Crystal & Symmetry & Case & Functional & Result \\
\hline
Ti$_3$Zn$_2$Ga & P4/mmm, #123 & double counting: fixed, bands: pbesol, kelvin: 600 & PBEsol+DMFT at 600 K with a fixed double counting & proportion of states on the magnetic ions at the poorer edge of the DMFT band gap, defined as 0 if the gap is absent or set by a broad band 0.00 % \\
Rb2Cr2O7 & C2/c & - & r2SCAN with spin–orbit coupling & valence-band spin splitting 0.00 meV; VB spin-splitting coefficient α 0.00 eV Å; conduction-electron spin splitting 0.00 meV; coefficient α of the linear-in-k spin splitting in the conduction band 0.00 eV Å \\